Calculated properties

ZrAgF6 (Fm-3m) by LAK (remark: doubtful: it includes the strain energy of another functional's geometry) -> enthalpy of formation -3.03 eV atom⁻¹
WSi (P4/nmm) by vdW-DF3-opt2 -> V/N 14.1 Å3/atom